Q: What does DFT-r2SCAN give for Sr4Al6WO16 (I-43m)?
A: The heat of formation is -3.2 eV per atom.

Q: What does DFT-r2SCAN give for MgIr₂Ge (Cmcm)?
A: The absolute value of the nuclear quadrupole coupling constant of germanium is 40.0 MHz and the frequency of the uppermost Ge NQR line is 6.39 MHz.

Q: What does DFT-r2SCAN give for NiHf₂S₄ (C2/m)?
A: The DOS at the Fermi level (SOC included) is 0.20 per eV per atom and the cohesion energy calculated with SO coupling is 5.48 eV per atom.

Q: What does DFT-r2SCAN give for VRhPt (Cmcm)?
A: The R at λ = 450 nm is 65 %, the R at λ = 550 nm is 66 %, the R at λ = 633 nm is 65 % and the R at λ = 650 nm is 64 %.

Task: estimate the DFT-r2SCAN result for magnesium phosphide (R-3c).
Answer: average Bader volume of Mg 6.8 Å^3 and average Bader volume of P 41.7 Å^3

Task: estimate the DFT-r2SCAN result for Sc6CoAl3 (P21/m).
Answer: heat of formation -0.3 eV per atom

Task: estimate the DFT-r2SCAN result for Ca₂TaN₃ (Cmc2₁).
Answer: average volume per atom 16 Å³/atom

Q: What does PBEsol+DMFT give for MoGaB₄ (Immm)?
A: The highest long-lived on-site d-electron moment in the paramagnetic (PM) phase is 0.154 μB, the maximum instantaneous local moment of a d shell is 1.714 μB and the m*/m_band is 1.101.

Task: estimate the r²SCAN+rVV10 result for BaRhSb (P21/c).
Answer: partial DOS of Ba 5d states at EF per eV and Ba atom 0.16, partial DOS of Rh 4d states at EF per eV and Rh atom 0.28, partial DOS of Sb 5s states at EF per eV and Sb atom 0.015 and partial DOS of Sb 5p states at EF per eV and Sb atom 0.24

Q: What does PET-OMat-S (machine-learned potential) give for Sc₄PtCu₂Ga (R-3m)?
A: The elastic stiffness constant C44 is 37.39 GPa, the Poisson's ratio (Voigt–Reuss–Hill average) is 0.314, the longitudinal sound velocity vl (polycrystalline) is 4.774 km s⁻¹, the transverse wave speed cT in a polycrystalline solid is 2.486 km s⁻¹ and the elastic-constant Debye temperature TD is 316.9 K.

Q: What does r²SCAN+rVV10 shifted to the HSE06 gap give for KTl₂AsBr₆ (R-3)?
A: The absorption threshold for vertical transitions at α = 1 μm⁻¹ is 3.86 eV, the computed blueshift of the absorption onset from the bandgap is 0.23 eV, the absorption threshold for vertical transitions at α = 10 μm⁻¹ is 3.87 eV, the α_dir(589 nm) is 0.00 per μm and the limiting efficiency of a 0.5-micrometre-thick solar cell based on the direct absorption spectrum is 0.1 %.

Q: What does DFT-r2SCAN give for CsSc(SeO3)2 (Pnma)?
A: The O 2p orbital occupancy per atom is 4.9 and the centre of gravity of the occupied O 2p states with respect to the top of the valence band is -2.26 eV.